CsTaWO6 (Imma)
functional: GGA-PBE
unit-cell volume: 576.4 Å³
number of atoms in the cell: 36
volume per atom: 16.01 Å³

Ba2Ag3In4Ge (P-4m2)
functional: r²SCAN
unit-cell volume (Z = 1): 268.1 Å³